DFT-r2SCAN gives ScZrAlB$_2$ (P3m1) a magnetic moment of 0.00 μB/formula unit.